YScCu2As4 (space group P4mm)
functional: r2SCAN
band centre from the Fermi level (filled shells, As 4s): -11.15 eV
electrons per atom (filled shells, As 4p): 3.8
band centre from the Fermi level (filled shells, As 4p): -3.42 eV

MnInCr4Se8 (space group F-43m)
functional: r2SCAN
band centre from the Fermi level (filled shells, Cr 3d): -3.00 eV
electrons per atom (filled shells, Se 4p): 4.7
band centre from the Fermi level (filled shells, Se 4p): -3.92 eV

antiperovskite Y3SnC
functional: r2SCAN
band centre from the Fermi level (filled shells, C 2p): -2.56 eV

NaAg2Np3S8 (space group R3m)
functional: r2SCAN+rVV10
band centre from the Fermi level (filled shells, S 3p): -2.52 eV

AcCr4Se8 (space group R-3m)
functional: r2SCAN+rVV10
band centre from the Fermi level (filled shells, Se 4p): -2.71 eV

LaCu4P3 (space group P4/nmm)
functional: r2SCAN
band centre from the Fermi level (filled shells, P 3p): -4.52 eV

Y4CTe2S (space group P2/m)
functional: r2SCAN
band centre from the Fermi level (filled shells, Te 5p): -3.63 eV
electrons per atom (filled shells, S 3p): 4.6
band centre from the Fermi level (filled shells, S 3p): -5.27 eV

Y5BiSb4 (space group R-3m)
functional: r2SCAN+rVV10
band centre from the Fermi level (filled shells, Sb 5s): -9.17 eV
electrons per atom (filled shells, Sb 5p): 3.9
band centre from the Fermi level (filled shells, Sb 5p): -2.31 eV